Computed values

Compound; Space group; Case; observed; Functional; Remark; Result
Y2IrPtSi4; Amm2; -; -; r²SCAN; -; "ε2^inter(3 eV) 11; ε2^inter(5 eV) 8.0"
Fe2NiGa; F-43m; -; -; GGA-PBEsol; -; lowest optical phonon frequency at Γ (imaginary shown as negative) 214.6 cm-1
Cs2BeSi; Cmcm; -; -; HSE; -; "calculated min. direct gap 1.204 eV; mh* (harmonic average over directions) 0.510 m0"
Sc4Pt4Sb3Te; P-43m; -; -; r²SCAN; -; E_form -1.20 eV atom⁻¹
Ce3FeIn; Pm-3m; -; -; r²SCAN; -; "D(E) averaged from about 0.2 eV below to about 0.2 eV above EF 3.371 states/eV per atom; Hill shear modulus 23.59 GPa; VRH Young's modulus 63.33 GPa; C11 83.37 GPa; C12 58.83 GPa; C44 36.47 GPa"
Cu2HgGeS4(110) on rhombohedral LaAlO3(11-20), lattice match 2; -; -; -; r²SCAN+rVV10 with HSE06 band edges; -; "valence band lineup (film measured from the substrate) 1.44 eV; conduction band lineup (film measured from the substrate) -2.72 eV"
ScHfGaGe3; Amm2; -; -; r²SCAN; -; volume 17.9 Å3/atom
Cu6MoO8; Pm-3; -; -; r²SCAN+U; -; "B/G 3.91; longitudinal acoustic velocity 5.99 km/s; transverse sound velocity 2.61 km/s; Debye-averaged speed of sound 2.95 km/s; Debye temp. 399 K; minimum lattice thermal conductivity 1.3 W/mK"
KTl2TbCl6; P2_1/c; -; -; r²SCAN+rVV10; -; "electron occupation of the 3p subshell per potassium atom 6.0; occupied K 3p band center relative to the valence band maximum -11.57 eV; electron occupation of the 6s subshell per thallium atom 2.0; occupied Tl 6s band center relative to the valence band maximum -2.69 eV; electron occupation of the 6p subshell per thallium atom 0.7; electron occupation of the 5d subshell per terbium atom 1.6"
W2TaS2Se2Te2; P3m1; -; -; PBEsol+SOC; -; calculated VBM–CBM gap 0.00 eV
Sr6SnO8; Fm-3m; self-trapped electron; -; r²SCAN; no self-trapped carrier was found; trapping energy 0.00 eV
Ca4Ni2Zn3; C2/m; -; -; r²SCAN; -; "nickel electric field gradient (Vzz) 3.09 ×10²¹ V/m²; quadrupole asymmetry parameter for nickel 0.92; Ni NQCC (absolute value) 12.1 MHz; highest ν_NQR(Ni) 6.86 MHz"
Na3Mn2PuO6; C2/m; -; -; r²SCAN+U; -; "E_hull 52 meV per atom; calculated density 5.83 g/cm3"
Hf2CuSb3; P-4m2; -; -; r²SCAN; -; "optical reflectivity R at 450 nm 41 %; optical reflectivity R at 550 nm 42 %; optical reflectivity R at 633 nm 54 %; optical reflectivity R at 650 nm 55 %"
KFeAs2O7; P-1; -; density = 3.799 g/cm³ (single crystal, calculated from X-ray cell, X-ray diffraction); r²SCAN+U; -; "modulus of rigidity 30.3 GPa; Young's modulus E 73.7 GPa; transverse contraction ratio 0.21; calculated density 3.77 g/cm3; modulus of hydrostatic compression 42.4 GPa; universal anisotropy index A^U 0.74"
FeZrTaO6; P4_2nm; -; -; r²SCAN+U; -; "tantalum electric field gradient (Vzz) -15.1 ×10²¹ V/m²; quadrupole asymmetry parameter for tantalum 0.72; Ta NQCC (absolute value) 1160 MHz; highest ν_NQR(Ta) 235 MHz"